Computed values

[GW (G₀W₀@r2SCAN)] Cd5TeS4 (I-4m2): computed band gap = 1.70 eV; vs experimental value: CdS0.8Te0.2 (alloy, wurtzite, P63mc): optical gap = 2.0 eV (film, direct allowed transition, optical transmission)
[r²SCAN] Ti5CoSn3 (P6_3/mcm): computed band gap = 0.00 eV
[PBEsol] Sc3HfZr2Ru6 (Immm): computed band gap = 0.00 eV
[HSE06] Sr2NiRuO6 (I4/m): computed band gap = 0.62 eV
[HSE06] C6H6CdN10O2S (P-1): computed band gap = 4.22 eV
[HSE06] KLiOsBr6 (P-31c): computed band gap = 1.43 eV
[HSE06] Rb2Ba2UO6 (C2/m): computed band gap = 4.13 eV
[r²SCAN] Pt2B (P63/mmc), +2.25% shear strain between [0001] and [11-20]: computed band gap = 0.00 eV